amorphous Sn0.73W0.19In0.08O2.15
functional: r2SCAN+rVV10
remark: a learned potential made the glass; this method failed its lab check; its conductivities tend to be low
Allen-Feldman thermal conductivity at 300 K: 0.640 W/(m K)
thermal diffusivity at 300 K: 0.283 mm²/s